compound	symmetry	functional	result
Mg₃FeO₄ (magnesium iron oxide)	Pm3̄m, cubic	r2SCAN+U	cell volume (8 atoms) 76.48 Å³; volume per atom 9.560 Å³
BaTa₄O₆ (barium tantalum oxide)	P4/mmm, tetragonal	DFT (r2SCAN)	cell volume 143.7 Å³; number of atoms in the cell 11; volume per atom 13.06 Å³
intermetallic CsLi₅Bi₂	P3m1, trigonal	DFT (LDA)	cell volume (8 atoms) 212.7 Å³
InGa2N3	Imm2	r2SCAN+rVV10	cell volume 150.6 Å³; number of formula units Z 2; volume per atom 12.55 Å³
Ca₃Ir₂B (calcium iridium boride)	C2/c, monoclinic	MACE-MPA-0 (machine-learned potential)	cell volume (Z = 4) 529.4 Å³; volume per atom 22.06 Å³
tetragonal BiOCl	-	HSE06+D3	cell volume (Z = 2) 107.8 Å³
Li₂ZnMo₂O₅ (lithium zinc molybdenum oxide)	Cm, monoclinic	r2SCAN+U	cell volume (20 atoms) 211.4 Å³; volume per atom 10.57 Å³
(As₃S₄)(AsF₆)	Pbcm, orthorhombic	r2SCAN+rVV10	cell volume (56 atoms) 1069 Å³
Rb₂Cu₂TiS₄ (rubidium copper titanium sulfide)	P4₂/mcm, tetragonal	BEEF-vdW	cell volume 437.8 Å³; number of formula units Z 2; volume per atom 24.32 Å³
La₂Y₂Pt₂O (lanthanum yttrium platinum oxide)	I4/mmm, tetragonal	DFT-PBEsol	cell volume 315.1 Å³; number of formula units Z 2
ScNbCoSi2	C2/m	DFT-PBEsol	cell volume (Z = 4) 291.9 Å³; volume per atom 14.59 Å³
intermetallic YNi₃Au₂	P6/mmm, hexagonal	DFT-PBEsol	cell volume 93.94 Å³; number of atoms in the cell 6
MoGe₂ (molybdenum germanide)	Fddd, orthorhombic	DFT (r2SCAN)	cell volume (Z = 8) 367.7 Å³
CrSiS₃	R3̄, rhombohedral	r2SCAN+rVV10	cell volume (hexagonal axes) 565.5 Å³; number of atoms in the cell 30; volume per atom 18.85 Å³
Sc₄TeSe₃	Pm3̄m, cubic	DFT-PBEsol	cell volume (8 atoms) 167.4 Å³
Ti₂Bi₅Se₁₂ (titanium bismuth selenide)	C2/m, monoclinic	r2SCAN+rVV10	cell volume (38 atoms) 1027 Å³
TlCdFBr₂	P2₁/m, monoclinic	rVV10	cell volume (10 atoms) 272.3 Å³; volume per atom 27.23 Å³
In2S3	C2/c	DFT-PBEsol	cell volume 454.3 Å³; number of atoms in the cell 20
Al₃Ga₅N₄P₄	P1, triclinic	PET-MAD-S 1.6 (machine-learned potential)	cell volume 242.1 Å³; number of formula units Z 1; volume per atom 15.13 Å³
RbIn₂NpI₆ (rubidium indium neptunium iodide)	R3, rhombohedral	r2SCAN+U	cell volume (hexagonal axes, Z = 3) 1490 Å³
Y₄HfN₅ (yttrium hafnium nitride)	C2/m, monoclinic	DFT (r2SCAN)	cell volume (Z = 2) 277.6 Å³
AuSn₂Sb (gold tin antimonide)	C2/m, monoclinic	PET-OMat-S (machine-learned potential)	cell volume 212.1 Å³; number of formula units Z 2
PbGe4Si7	Cm	SevenNet-0 (machine-learned potential)	cell volume (Z = 2) 556.3 Å³; volume per atom 23.18 Å³
L10 VRh	-	DFT (r2SCAN)	cell volume (2 atoms) 26.80 Å³
rhombohedral Bi	R-3m	DFT-PBEsol	cell volume (hexagonal axes, 6 atoms) 206.5 Å³
TiTaGe₂Si₂	C2, monoclinic	MACE-MPA-0 (machine-learned potential)	cell volume 182.7 Å³; number of formula units Z 2
La3Pt4Zn3Cd	Cm	DFT (r2SCAN)	cell volume 464.5 Å³; number of atoms in the cell 22
CsBiGeS₄	P2₁/c, monoclinic	hybrid DFT (HSE06)	cell volume 857.9 Å³; number of formula units Z 4; volume per atom 30.64 Å³
La2TaNbO8	P-1	DFT-PBEsol	cell volume 324.5 Å³; number of formula units Z 2
Ta₆S (tantalum sulfide)	P1̄, triclinic	hybrid DFT (HSE06)	cell volume 244.6 Å³; number of atoms in the cell 14
Sc₄C₃ (scandium carbide)	I4̄3d, cubic	DFT (r2SCAN)	cell volume (Z = 4) 373.7 Å³
WSiC₂	P6₃mc, hexagonal	PET-OMat-S (machine-learned potential)	cell volume 93.82 Å³; number of atoms in the cell 8